Computed values

Q: What does r2SCAN+U give for Co3AsO8 in C2/m?
A: The net magnetic moment μ is 0.00 μ_B/atom.

Q: What does r2SCAN+rVV10 give for Na2LuO2 in R-3m?
A: The net magnetic moment μ is 0.00 μ_B/atom.

Q: What does DFT (r2SCAN) give for Ni3P-type Ta3Ge?
A: The net magnetic moment μ is 0.00 μ_B/atom.

Q: What does r2SCAN+rVV10 give for InGaPS in P-3m1?
A: The net magnetic moment μ is 0.00 μ_B/atom.

Q: What does DFT (r2SCAN) give for Ba3Ni4O12 in P-6m2?
A: The net magnetic moment μ is 0.11 μ_B/atom.

Q: What does DFT (PBE) give for Fe2Ni2H in P4/mmm?
A: The net magnetic moment μ is 1.26 μ_B/atom.

Task: estimate the r2SCAN+rVV10 result for TlMo3S3 in P63/m.
Answer: net magnetic moment μ 0.00 μ_B/atom

Q: What does r2SCAN+rVV10 give for Na2TiO3 in Fddd?
A: The net magnetic moment μ is 0.00 μ_B/atom.

Q: What does DFT (PBE) give for VO(AsO4) (vanadyl arsenate) in P4/n?
A: The net magnetic moment μ is 0.00 μ_B/atom.

Q: What does r2SCAN+U give for YbNiO3 in P21/c?
A: The net magnetic moment μ is 0.00 μ_B/atom.

Task: estimate the DFT (r2SCAN) result for Ba2Ni3O5 in I-4m2.
Answer: net magnetic moment μ 0.00 μ_B/atom

Task: estimate the DFT (r2SCAN) result for LuAgSe2 in P-421m.
Answer: net magnetic moment μ 0.00 μ_B/atom

Q: What does r2SCAN+rVV10 give for LiCu5Be(BF4)F12 in P1?
A: The net magnetic moment μ is 0.00 μ_B/atom.

Task: estimate the DFT (r2SCAN) result for Ti2CoGa8 in P4/mmm.
Answer: net magnetic moment μ 0.00 μ_B/atom

Q: What does r2SCAN+U give for V2O3 (vanadium sesquioxide) in Pbcn (remark: the magnetic order is undecided)?
A: The net magnetic moment μ is 0.80 μ_B/atom.

Task: estimate the r2SCAN+rVV10 result for KNi2AlO6 in P63/mcm.
Answer: net magnetic moment μ 0.00 μ_B/atom

Q: What does r2SCAN+rVV10 give for KHgCl3 in P4/mmm?
A: The net magnetic moment μ is 0.00 μ_B/atom.

Task: estimate the DFT (PBEsol) result for Ca2ThS3 in P-3m1.
Answer: net magnetic moment μ 0.00 μ_B/atom

Q: What does DFT (PBE) give for Na6AuTe2F in Fm-3m?
A: The net magnetic moment μ is 0.00 μ_B/atom.

Task: estimate the DFT (r2SCAN) result for ScBC2N2 in R-3m.
Answer: net magnetic moment μ 0.00 μ_B/atom

Q: What does DFT (r2SCAN) give for Li2WO3(TeO3) in R3?
A: The net magnetic moment μ is 0.00 μ_B/atom.

Task: estimate the DFT (r2SCAN) result for Cs2ScGaF6 in Pm.
Answer: net magnetic moment μ 0.00 μ_B/atom

Task: estimate the DFT (r2SCAN) result for rock-salt SrTe in Fm-3m.
Answer: net magnetic moment μ 0.00 μ_B/atom

Q: What does DFT (r2SCAN) give for Na5TlO4 in Pnc2?
A: The net magnetic moment μ is 0.00 μ_B/atom.

Task: estimate the DFT (r2SCAN) result for CsFeSe2 in C2.
Answer: net magnetic moment μ 0.00 μ_B/atom

Task: estimate the DFT (r2SCAN) result for HfRu2Si2 in I4/mmm.
Answer: net magnetic moment μ 0.00 μ_B/atom

Q: What does DFT-LDA give for NbMoIr5Pt in Amm2?
A: The net magnetic moment μ is 0.00 μ_B/atom.

Q: What does DFT (r2SCAN) give for LiCaZr2F11 in C2/m?
A: The net magnetic moment μ is 0.00 μ_B/atom.

Task: estimate the r2SCAN+rVV10 result for K2PbS3 in Cmc21.
Answer: net magnetic moment μ 0.00 μ_B/atom

Task: estimate the hybrid DFT (HSE06) result for Rb3AuGe4 in Pmmn.
Answer: net magnetic moment μ 0.00 μ_B/atom

Task: estimate the r2SCAN+rVV10 result for CsHgCl3 in P4/mmm.
Answer: net magnetic moment μ 0.00 μ_B/atom

Q: What does hybrid DFT (HSE06) give for CdSnTeO6 in P312?
A: The net magnetic moment μ is 0.00 μ_B/atom.